Compound & Space group & Case & Theory & Remark & Result \\
\hline
LaNi$_2$SnGe & P4/nmm & - & DFT-r2SCAN & - & ρλ figure of merit along the worst transport axis 21.5 ×10⁻¹⁶ Ω m² \\
MgTaNbO6 & P21212 & at 600 K & DFT-r2SCAN & - & ω at 50% κ$_{ph}$ accumulation 59 1/cm; ω at 90% κ$_{ph}$ accumulation 222 1/cm \\
monoclinic Cr3Se4 & C2/m & (20-1) surface & DFT-r2SCAN & - & surface formation energy 0.36 J/m² \\
CoFe$_5$(PO$_4$)$_6$ & R3 & - & r2SCAN+U & - & energy above the hull (EAH) 48 meV/atom; crystallographic density D$_x$ 3.54 g cm⁻³ \\
(0 1 0)-oriented Ca$_6$Zn$_5$Ga surface & Cmmm & film 22.9 angstroms in thickness & DFT-HSE06 & doubtful: it includes the strain energy of another functional's geometry & surface formation energy 0.69 J/m² \\
NaLi$_3$SiO$_4$ & I4$_1$/a & substitutional aluminum impurity at the silicon site (AlSi) & DFT-HSE06 & further charges may be stable & E(0/−1) - E$_{VBM}$ 1.35 eV; E$_{CBM}$ - E(0/−1) 5.12 eV \\
CaZrN2 & R-3m & - & DFT-r2SCAN & - & shear modulus μ 133 GPa; modulus of elasticity in tension 319 GPa; transverse contraction ratio 0.20; crystallographic density D$_x$ 4.98 g cm⁻³; hydrostatic bulk modulus 175 GPa; universal anisotropic index 0.07 \\
monoclinic HfO$_2$ & - & substitutional indium impurity at the hafnium site adjacent to an oxygen vacancy (InHf–VO) & DFT-r2SCAN & - & binding energy E$_b$ (In$_{\mathrm{Hf}}$′ + V$_{\mathrm{O}}^{••}$ ⇌ (In$_{\mathrm{Hf}}$–V$_{\mathrm{O}}$)$^{•}$, energy cost of separating the pair) 1.01 eV; binding energy E$_b$ (In$_{\mathrm{Hf}}$′ + V$_{\mathrm{O}}^{×}$ ⇌ (In$_{\mathrm{Hf}}$–V$_{\mathrm{O}}$)′, energy cost of separating the pair) 1.66 eV; binding energy E$_b$ (In$_{\mathrm{Hf}}$′ + V$_{\mathrm{O}}$′ ⇌ (In$_{\mathrm{Hf}}$–V$_{\mathrm{O}}$)′′, energy cost of separating the pair) 1.50 eV; binding energy E$_b$ (In$_{\mathrm{Hf}}$′ + V$_{\mathrm{O}}$′′ ⇌ (In$_{\mathrm{Hf}}$–V$_{\mathrm{O}}$)′′′, energy cost of separating the pair) 1.39 eV \\